Computed values

KHg<sub>3</sub> (Pm-3n) was studied in r2SCAN meta-GGA, where its magnetic moment per formula unit equals 0.00 μB.
Within r2SCAN+D4, (H<sub>3</sub>O)GeCl<sub>3</sub> (R3) is found to have a magnetic moment per formula unit of 0.00 μB.